Computed values

PBEsol gives KNaFeF4 (I4mm) a unit-cell volume (Z = 2) of 206.5 Å³.